First-principles data

| crystal | space group | case | method | result |
|---|---|---|---|---|
| (NH4)2NaFeF6 | Fm-3m | - | r²SCAN+U | mean spins with what they induce (Fe) 5 μB |
| monoclinic Ca4TeSF4 | C2/m | - | DFT (r2SCAN) | mean electron mass 0.63 electron masses |
| hexagonal Ti2Ge | P63/mmc | same cell size and shape as Ti2Sn | PET-OMat-S (machine-learned potential) | lowest optical phonon at the zone centre (negative if imaginary) 103.2 cm⁻¹ |
| orthorhombic Pd2PtGa | Fmmm | - | DFT (r2SCAN) | mean Bader charge (Pd) -0.17 e; mean Bader charge (Pt) -0.47 e; mean Bader charge (Ga) 0.82 e |
| monoclinic Ag2Ga2GeO6 | C2/m | holes in the valence band | r²SCAN + spin-orbit coupling | highest power factor over relaxation time (300 K) 12 ×10¹⁰ W/(m K² s); highest power factor over relaxation time (600 K) 23 ×10¹⁰ W/(m K² s); highest power factor over relaxation time (900 K) 33 ×10¹⁰ W/(m K² s) |
| rhombohedral RuO3 | R-3c | - | DFT (r2SCAN) | density 5.65 g/cm³; cohesive energy 4.48 eV/atom; states at Fermi level 0.441 per eV per atom |
| orthorhombic Na5SbS4Br2 | Amm2 | - | r²SCAN+rVV10 | mean electron mass 1.30 electron masses |
| (01-1)-oriented triclinic Cu2InAlSeS3 surface | P1 | - | r²SCAN+rVV10 | surface energy 0.67 J/m² |
| tetragonal CaFePdGe2 | I-4m2 | - | DFT (r2SCAN) | largest spin moment within a sphere 2.85 μB |
| Ni4Au2Sn7 | C2/m | - | DFT (r2SCAN) | elastic constant (C44) 42.4 GPa; elastic constant (C55) 51.8 GPa; elastic constant (C66) 43.3 GPa; elastic constant (C15) -0.3 GPa; elastic constant (C25) -5.9 GPa; elastic constant (C35) 3.6 GPa |
| (110)-oriented monoclinic Zr2VN2 surface | C2/m | slab thickness = 16.4 Å | BEEF-vdW | work function 3.11 eV |
| (10-1)-oriented monoclinic Ba2Pd(AsO4)2 surface | C2/m | outermost layer O, subsurface O, from the bulk band edges | hybrid DFT (HSE06) | surface ionization energy 7.45 eV |
| monoclinic Ca3Mg2Rh | C2/c | - | DFT (r2SCAN) | field gradient Vzz (Mg) -1.16 ×10²¹ V/m²; field gradient's asymmetry (Mg) 0.51; quadrupole coupling size (Mg) 5.60 MHz; highest NQR line (Mg) 1.61 MHz; field gradient Vzz (Rh) 6.13 ×10²¹ V/m²; field gradient's asymmetry (Rh) 0.85 |
| rhombohedral BaSrAuI | R3m | - | r²SCAN + spin-orbit coupling | r2SCAN gap with the coupling 0.00 eV |
| orthorhombic CaSnO3 | Imma | - | DFT (r2SCAN) | field gradient Vzz (Ca) -2.90 ×10²¹ V/m²; field gradient's asymmetry (Ca) 0.50; quadrupole coupling size (Ca) 2.86 MHz; highest NQR line (Ca) 0.598 MHz; field gradient Vzz (Sn) -1.70 ×10²¹ V/m²; field gradient's asymmetry (Sn) 0.28 |
| ScAlO3 perovskite | Pnma | - | DFT (r2SCAN) | elastic constant (C11) 460 GPa; elastic constant (C12) 159 GPa; elastic constant (C13) 140 GPa; elastic constant (C22) 324 GPa; elastic constant (C23) 140 GPa; elastic constant (C33) 414 GPa |